Calculated properties

tetragonal Co4MgSi2 [P42/mnm] by DFT (r2SCAN) -> unit cell volume 174.0 Å³, number of formula units Z 2
CuAl [P63/mmc] by EAM (force field) (remark: doubtful: it relaxed to a cell whose proportions differ from the given one's by over 8%) -> unit cell volume (4 atoms) 57.52 Å³